| formula | symmetry | method | result |
|---|---|---|---|
| lithium calcium iodide (Li2CaI4) | No. 12 | PET-OMat-S (machine-learned potential) | volume of the unit cell 530.8 Å³; number of atoms in the cell 14 |
| L12 ZrRh3 | Pm-3m | AM05 | unit-cell volume (Z = 1) 59.24 Å³; volume per atom 14.81 Å³ |
| Ge3C | No. 44 | PET-OMat-S (machine-learned potential) | cell volume V 287.8 Å³; number of atoms in the cell 16; volume per atom 17.99 Å³ |
| KAgSrNb6Cl18 | No. 146 | HSE | cell volume (hexagonal axes, 81 atoms) 1993 Å³ |